Computed values

Q: What does the study of adsorption in HSE06+D4 (starting from r2SCAN's structures) give for the (100) surface of La2NiO4 [Cmce]?
A: The HSE06-D4 adsorption energy of OH is 0.06 eV.